With HSE06+D3, we obtain for C14H4S12 in P21 (-2.4% uniaxial strain along [100]) a calculated smallest direct gap of 2.175 eV.